compound	space group	system	theory	remark	result
RbK₂LuV₂O₈	P-3m1	-	DFT (r2SCAN)	-	E(VB) − E(VB−1) 0.00 eV
Y₃CuZn₂	P4/mmm	(101) surface, 9.9 Å film	DFT (r2SCAN)	-	work function φ 3.4 eV
BeZn₈In₇P₈S₈	R3m	-	B3LYP	-	magnetization M 0.0 μB/atom
Sr₃Ga₂O₆	I4/mmm	silicon at the gallium position	hybrid DFT (HSE06)	-	(0/+1) donor level above the valence band 2.83 eV; (0/+1) donor level below the conduction band 0.02 eV
TmBe₁₃	Fm-3c	neutral beryllium vacancy, site 8b at 0 0 0, Be-rich	DFT (r2SCAN)	-	formation energy without structural relaxation 0.98 eV
K2CdSnS4	I-42m	+1.5% biaxial strain in the (110) plane	DFT-PBEsol	-	lowest zone-center optical phonon frequency (negative if imaginary) 64.15 cm⁻¹; average electronic part of the relative permittivity 5.075; n_∞ (orientational average) 2.253
Pd2Au6Al	C2/m	(100) surface, 21.1 Å film	hybrid DFT (HSE06)	-	electronic density of states near the Fermi level (within about 0.2 eV) 0.257 states/eV per atom
amorphous In53Ga28Sn12Hf7 oxide	-	-	r²SCAN+rVV10	a learned potential made the glass	electronic dielectric constant 4.21; ε(0) 15.2
CoTa₂Se₆	P-1	-	hybrid DFT (HSE06)	-	theoretical energy gap 0.0 eV
TaRh₄In₃	P4/mmm	-	DFT (r2SCAN)	-	atomic volume 16 Å³/atom
InBr3	Fddd	temperature: 300	DFT (r2SCAN)	-	lattice thermal conductivity along the most conductive direction at 300 K (BTE, r2SCAN) 1.30 W/m-K; direction-averaged phonon thermal conductivity of the isotopically pure crystal at 300 K from the Boltzmann transport equation with r2SCAN 1.04 W/m-K; r2SCAN BTE 4ph share of heat-carrying phonon scattering at T = 300 K 13.0 %; Λ at κ_cum/κ_L = 0.5 (r2SCAN phonon BTE, 300 K) 18.9 nm; aa component of the lattice thermal conductivity tensor at 300 K (BTE with r2SCAN force constants) 0.69 W/m-K; lattice thermal conductivity along the b axis at 300 K (BTE, r2SCAN) 1.11 W/m-K
VSe2	R-3m	-	r²SCAN+rVV10	-	atomic volume 21 Å³/atom
V2RhPt3	Pmm2	-	HISS	-	electronic density of states near the Fermi level (within about 0.2 eV) 0.520 states/eV per atom
MgNb₂O₄	Pbcm	(011) surface, top layer half a layer of Nb, then 2 O, from the bulk band edges	DFT (r2SCAN)	-	surface ionisation energy 3.5 eV
HgGeS	Pmmn	-	r²SCAN+rVV10	has imaginary modes	minimum phonon frequency (negative if imaginary) -125 cm⁻¹
SrSnSO₆	P312	-	PBE0-1/3	without LO-TO splitting	highest phonon wavenumber at q = 0 (without LO–TO splitting) 787 cm⁻¹